Computed values

NiPdSi2 in P21/m by r²SCAN -> bulk modulus 173 GPa
orthorhombic TaNi3Pd2 in Cmmm, orthorhombic by r²SCAN -> bulk modulus 216 GPa
cubic K3AsSe3 in P213, cubic by r2SCAN+rVV10 -> bulk modulus 17 GPa
FePd5Se in P4/mmm by r²SCAN -> bulk modulus 151 GPa
orthorhombic Y2HfCo2 in Immm, orthorhombic by r²SCAN -> bulk modulus 77 GPa
cubic Ba2CaTeO6 in Fm-3m, cubic by r²SCAN -> bulk modulus 118 GPa
half-Heusler TaFeSb by r²SCAN -> bulk modulus 190 GPa
CaNi2Ge2 in I4/mmm by GGA-PBEsol -> bulk modulus 100 GPa
cubic CuSn2 in Fm-3m, cubic by r²SCAN -> bulk modulus 72 GPa
orthorhombic Ti3TaMn4 in Pmmm, orthorhombic by r²SCAN -> bulk modulus 137 GPa
tetragonal ordered YZrZn1.5Cd0.5 in I4mm, tetragonal by GGA-PBEsol -> bulk modulus 86 GPa
NiSc7I12 in R-3 by r2SCAN+rVV10 -> bulk modulus 25 GPa
monoclinic lead tellurate (PbTeO4) in P21/c, monoclinic by r²SCAN -> bulk modulus 73 GPa
rhombohedral CaMn(CO3)2 in R-3, rhombohedral by r2SCAN+U -> bulk modulus 96 GPa
orthorhombic Ta6NbMo5 in Immm, orthorhombic by MACE-MPA-0 (machine-learned potential) -> bulk modulus 250 GPa
Sc2RhSi in Amm2 by r²SCAN -> bulk modulus 104 GPa
LiLuF4 in I41/a by r2SCAN0 -> bulk modulus 96 GPa; vs lab value: bulk modulus 85 GPa (scheelite, 298 K, Birch-Murnaghan fit, synchrotron powder XRD)
orthorhombic LiAuS in Cmcm, orthorhombic by r²SCAN (remark: doubtful: it relaxed to a cell whose proportions differ from the given one's by over 8%) -> bulk modulus 25 GPa
Co3AuSi6 in R-3m by r²SCAN -> bulk modulus 167 GPa
tetragonal ZrPt6In in P4/mmm, tetragonal by r²SCAN -> bulk modulus 226 GPa
orthorhombic La2Rh2Ga in Immm, orthorhombic by r²SCAN -> bulk modulus 93 GPa
AgFe3(SO4)2(OH)6 in R-3m by r2SCAN+U -> bulk modulus 65 GPa
Ga2Al4AsSb5 in Pmm2 by GGA-PBEsol -> bulk modulus 55 GPa
Ba3PdSb2 in Pnma by r2SCAN+rVV10 -> bulk modulus 33 GPa